First-principles data

Task: estimate the r2SCAN result for Ba3SSe2 (#71).
Answer: unit cell volume 426.1 Å³ and number of formula units Z 2

Task: estimate the r2SCAN result for Ni3Ta3BP2 (#189).
Answer: unit cell volume (Z = 1) 110.1 Å³

Task: estimate the PBEsol result for Mg2HgZnTe4 (magnesium mercury zinc telluride) (#8).
Answer: cell volume V (16 atoms) 516.3 Å³

Q: What does r2SCAN give for HfMo7 intermetallic (#12)?
A: The conventional cell volume is 258.4 Å³, the number of atoms in the cell is 16 and the volume per atom is 16.15 Å³.